First-principles data

| Formula | Symmetry | Functional | Hole mass (at 18° from the normal to the bc plane) [m_e] | Hole mass (along b) [m_e] | Hole mass (at 18° from c) [m_e] |
|---|---|---|---|---|---|
| LiCa4F10 | C2/m | DFT-r2SCAN | 2.6 | 2.9 | 6.8 |